[DFT-PBEsol] MnHgCl2 in C2/m: total magnetic moment = 0.00 μB per formula unit
[DFT (LDA)] K3OsS4 in I4/mmm: magnetic moment = 0.00 μB per formula unit
[DFT-r2SCAN] Heusler Ni2HfAl in Fm-3m: magnetic moment per formula unit = 0.00 μB
[DFT-r2SCAN] BaPdGaAl in R3m, #160: total magnetic moment = 0.65 μB/formula unit
[DFT-PBEsol] Nb2WReSe8 in Pmm2, #25: total magnetic moment = 0.00 μB/formula unit
[DFT (LDA)] WVS2Se2 in P3m1, #156 (remark: another spin order may be lower): total spin moment = 0.62 μB/formula unit
[DFT-r2SCAN] U2CuSb4 in P-4m2: magnetic moment per formula unit = 0.00 μB
[r2SCAN+rVV10] GeAs2Se5 in P1, #1: magnetic moment = 0.00 μB per formula unit
[DFT-r2SCAN] Ba4Ca3 in I4/mmm, #139: magnetic moment = 0.00 μB per formula unit
[r2SCAN+rVV10] Hf2Mn3Fe in P63/mmc, #194: magnetic moment = 9.36 μB/formula unit
[SCAN+rVV10] americium dioxide in I41/amd, #141 (remark: another spin order may be lower): magnetic moment = 5.00 μB/formula unit
[DFT-PBE] Y3Si2C2 in Cmmm, #65: total magnetic moment = 0.00 μB/formula unit
[DFT-r2SCAN] Ga2TaO3 in P4/nmm, #129: total spin moment = 0.00 μB/formula unit
[r2SCAN+rVV10] C6H4B2O4 in Pbca, #61: total spin moment = 0.00 μB per formula unit
[DFT-r2SCAN] HfIr2 in I41/amd, #141: magnetic moment = 0.00 μB per formula unit
[r2SCAN+D3] SiH4 in P213: total magnetic moment = 0.00 μB per formula unit
[DFT-r2SCAN] Y2H2O in P-3m1: net magnetic moment per formula unit = 0.00 μB
[DFT-PBE] HfTiN2 in I41/amd, #141: magnetic moment = 0.00 μB per formula unit
[DFT-r2SCAN] Zr2AlGeBi2 in P-4m2: net magnetic moment per formula unit = 0.00 μB
[DFT-r2SCAN] Sn2Si in P-3: total spin moment = 0.00 μB/formula unit
[DFT-r2SCAN] CsLi2Sn2Ge2 in R-3m: total spin moment = 0.00 μB per formula unit
[optB86b-vdW] Ta3Te2 in I4/mmm, #139: total magnetic moment = 0.00 μB per formula unit
[DFT-r2SCAN] CsHf2N3 in R-3m: net moment per formula unit = 0.00 μB
[r2SCAN+rVV10] Ca3C16Cl2 in R-3m, #166: total magnetic moment per formula unit = 0.00 μB
[DFT (LDA)] Ce3Al in P63/mmc, #194: total magnetic moment = 0.00 μB/formula unit
[DFT-r2SCAN] Mn4Ni3Cu8Au in P4mm, #99: net magnetic moment = 0.00 μB/formula unit
[HLE17] CoW in Pm-3m, #221 (remark: not the ground state): net moment per formula unit = 2.42 μB
[DFT-r2SCAN] D019 ZrNi3: magnetic moment = 0.00 μB per formula unit
[DFT-r2SCAN] Fe2BiO in I41/amd, #141: net magnetic moment = 0.00 μB per formula unit
[DFT-r2SCAN] LiCa2Mg3 in R-3m: net magnetic moment = 0.00 μB/formula unit
[r2SCAN+D4] Si6As8Se3 in P31m, #157: total spin moment per formula unit = 0.00 μB
[rev-vdW-DF2] Y3Ru2In in Cmcm, #63: magnetic moment = 0.00 μB/formula unit